Calculations on AlIO3F2 (P63) with DFT (r2SCAN) yield a total magnetic moment of 0.00 μB per formula unit. Calculations on 2H β-GaSe with optB88-vdW yield a total spin moment of 0.00 μB/formula unit. Calculations on Ti2PbCaO6 (Amm2) with r2SCAN+U yield a total spin moment of 0.00 μB per formula unit. Calculations on Sc8Sb4S3 (C2/m) with DFT (r2SCAN) yield a total magnetic moment of 0.00 μB per formula unit. With DFT-PBEsol, we obtain for Pd2NpSi2 (I4/mmm) (remark: not the ground state) a total spin moment per formula unit of 3.70 μB. With DFT (r2SCAN), we obtain for LaSrN2 (C2/m) a total spin moment of 0.00 μB/formula unit. Calculations on SnKBr3 (R-3) with r2SCAN+rVV10 yield a net moment of 0.00 μB/formula unit. With DFT (r2SCAN), we obtain for Li2Cs3F5 (Amm2) a magnetic moment per formula unit of 0.00 μB. Calculations on CdSb2O6 (P-31m) with DFT-PBE yield a total spin moment of 0.00 μB per formula unit. With DFT (r2SCAN), we obtain for Li2Se (Pnma) a M_tot per f.u. of 0.00 μ_B. With DFT-PBEsol, we obtain for Mn4C3O (R-3m) (remark: another spin order may be lower) a total spin moment of 8.02 μB per formula unit. With r2SCAN+U, we obtain for FeCoCsF6 (C2/m) a magnetic moment of 2.00 μB per formula unit. Calculations on Al3Pd2Co (P4/mmm) with DFT (r2SCAN) (remark: other calculations of this phase find no net moment) yield a net magnetic moment of 0.65 μB per formula unit. With DFT-PBE, we obtain for AlCr2O4 (I41/amd) a magnetic moment of 0.00 μB per formula unit. With DFT (r2SCAN), we obtain for TaOsK2O6 (P63/mmc) a M_tot per f.u. of 0.00 μ_B. Calculations on Mo3Ge2 (P321) with DFT (r2SCAN) yield a net moment of 0.00 μB/formula unit. Calculations on Co2Fe3As4 (P42/m) with DFT (r2SCAN) yield a total magnetic moment per formula unit of 9.73 μB. Calculations on Al6Ga2Fe (P-62m) with mBEEF yield a total spin moment per formula unit of 0.47 μB. With DFT (r2SCAN), we obtain for MgFeRuSi (F-43m) a magnetic moment of 0.00 μB per formula unit. With r2SCAN+rVV10, we obtain for Ge3Te2Br2 (R-3m) a magnetic moment of 0.00 μB per formula unit. With BEEF-vdW, we obtain for ZrYb2S4 (I4/mmm) a total magnetic moment of 0.00 μB per formula unit. Calculations on InOs35Tb18Si36 (C2) with DFT (r2SCAN) (remark: 4f moments left out) yield a net moment of 0.00 μB/formula unit. Calculations on Al3FeY3Si2 (P-62m) with DFT (r2SCAN) yield a net magnetic moment of 0.00 μB per formula unit. With DFT (r2SCAN), we obtain for Ga6Ni4Y (P-6m2) a total magnetic moment of 0.00 μB per formula unit.